Hf3VRh2 intermetallic [P4/mmm]; r2SCAN meta-GGA; V-site μ_spin magnitude (incl. SOC): 1.90 μ_B
radium lutetium manganese oxide Ra4LuMn3O12 [R-3m]; r²SCAN+U; Mn-site μ_spin magnitude (incl. SOC): 2.52 μ_B; net spin magnetisation including spin-orbit coupling: 8.02 μB per formula unit
MnSbO4 [Pnc2]; r²SCAN+U; Mn-site μ_spin magnitude (incl. SOC): 3.48 μ_B
EuBi3O4Br4 [P4mm]; r²SCAN+rVV10; Eu-site μ_spin magnitude (incl. SOC): 6.01 μ_B; net spin magnetisation including spin-orbit coupling: 5.98 μB per formula unit
Cs2U(BO3)2 [R-3m]; r²SCAN+U; U-site μ_spin magnitude (incl. SOC): 1.59 μ_B; net spin magnetisation including spin-orbit coupling: 1.89 μB per formula unit
uranium tantalum niobium carbide U3Ta2NbC6 [C2/m]; r2SCAN meta-GGA; U-site μ_spin magnitude (incl. SOC): 0.99 μ_B
BaFeTeO6 [P312]; r²SCAN+U; Fe-site μ_spin magnitude (incl. SOC): 3.41 μ_B; net spin magnetisation including spin-orbit coupling: 4.00 μB per formula unit
PuNbO4 [C2/c]; r2SCAN meta-GGA; Pu-site μ_spin magnitude (incl. SOC): 4.23 μ_B
CrPt2Cu intermetallic [P4/mmm]; r2SCAN meta-GGA; Cr-site μ_spin magnitude (incl. SOC): 3.16 μ_B; net spin magnetisation including spin-orbit coupling: 3.29 μB per formula unit
scandium uranium telluride ScUTe3 [Cmcm]; r²SCAN+rVV10; U-site μ_spin magnitude (incl. SOC): 2.60 μ_B; net spin magnetisation including spin-orbit coupling: 2.85 μB per formula unit
TiNiPt6 [P4/mmm]; r2SCAN meta-GGA; Ni-site μ_spin magnitude (incl. SOC): 1.04 μ_B
thallium gadolinium copper sulfide Tl2Gd3Cu5S8 [Cm]; r2SCAN meta-GGA; Gd-site μ_spin magnitude (incl. SOC): 6.92 μ_B
sodium lead plutonium sulfide Na2Pb3PuS6 [C2/m]; r²SCAN+rVV10; Pu-site μ_spin magnitude (incl. SOC): 3.85 μ_B
Eu3Os4Ge13 [Pm-3n]; r2SCAN meta-GGA; Eu-site μ_spin magnitude (incl. SOC): 6.62 μ_B
Fe2Ir3 intermetallic [R-3m]; r2SCAN meta-GGA; Fe-site μ_spin magnitude (incl. SOC): 3.06 μ_B
platinum vanadium selenide PtV2Se6 [C2/m]; r²SCAN+rVV10; V-site μ_spin magnitude (incl. SOC): 1.31 μ_B
francium gadolinium sulfide FrGdS2 [R-3m]; r²SCAN+rVV10; Gd-site μ_spin magnitude (incl. SOC): 6.94 μ_B
cesium mercury neptunium selenide Cs2Hg2NpSe5 [P2/c]; r²SCAN+rVV10; Np-site μ_spin magnitude (incl. SOC): 2.91 μ_B
rubidium lanthanum plutonium oxide Rb2La2PuO6 [C2/m]; r²SCAN+U; Pu-site μ_spin magnitude (incl. SOC): 3.39 μ_B; net spin magnetisation including spin-orbit coupling: 3.86 μB per formula unit
WCr intermetallic [Imma]; r2SCAN meta-GGA; W-site μ_spin magnitude (incl. SOC): 0.41 μ_B; Cr-site μ_spin magnitude (incl. SOC): 1.15 μ_B
cesium copper manganese iodide Cs2CuMnI6 [I4/mmm]; r²SCAN+U+rVV10; Cu-site μ_spin magnitude (incl. SOC): 0.27 μ_B; Mn-site μ_spin magnitude (incl. SOC): 4.45 μ_B; net spin magnetisation including spin-orbit coupling: 4.05 μB per formula unit
cobalt protactinium sulfide CoPa2S6 [P2_1/c]; r2SCAN meta-GGA; Co-site μ_spin magnitude (incl. SOC): 0.91 μ_B; net spin magnetisation including spin-orbit coupling: 0.99 μB per formula unit
PaSeBr2 [P2_1/m]; r²SCAN+rVV10; Pa-site μ_spin magnitude (incl. SOC): 0.86 μ_B